Computed values

When Zn₃Au₂O₆ (Cccm) is calculated with r²SCAN, the cell volume V (Z = 4) is 597.1 Å³.

We ran r²SCAN on MgZnMo₂N₄ (Pm) and found that its unit cell volume (8 atoms) is 78.16 Å³ and its volume per atom is 9.770 Å³.

We ran MACE-MPA-0 (machine-learned potential) on Mg₃PtGa₃Ge₂ (P-62m) and found that its conventional cell volume is 164.1 Å³ and its number of formula units Z is 1.

We ran LDA on Co₃Sn₄ (R-3m) and found that its conventional cell volume (hexagonal axes) is 360.4 Å³, its number of formula units Z is 3 and its volume per atom is 17.16 Å³.

When ZrNiSi₂ (P4/mmm) is calculated with PBE, the cell volume V is 58.44 Å³ and the number of atoms in the cell is 4.

When Mg₃Se₂Te (Imm2) is calculated with SevenNet-0 (machine-learned potential), the volume of the conventional unit cell (Z = 2) is 349.4 Å³.

We ran PBEsol on rock-salt magnesium sulphide and found that its conventional cell volume is 138.9 Å³ and its number of atoms in the cell is 8.

We ran PBE on FeNi3ZnAl3 (P4mm) and found that its volume of the conventional unit cell is 96.06 Å³ and its number of atoms in the cell is 8.

When CoCuSn₃ (P6₃mc) is calculated with PBEsol, the conventional cell volume (10 atoms) is 189.8 Å³.

We ran r²SCAN+rVV10 on CaYCuZn (F-43m) and found that its volume of the conventional unit cell (16 atoms) is 350.2 Å³.

We ran PET-OMAD-S (machine-learned potential) on TiW₂Al₆ (C222) and found that its unit cell volume (18 atoms) is 278.6 Å³.

When LaIr2Si2 (I4/mmm) is calculated with r²SCAN, the volume of the unit cell is 181.3 Å³ and the number of formula units Z is 2.